Calculated properties

1. gamma-SnF₂: DFT-PBEsol unit cell volume 210.3 Å³, number of formula units Z 4
2. Ag₂ZnSiS₂Se₂ [No. 42]: DFT-PBEsol unit cell volume 697.0 Å³, number of formula units Z 4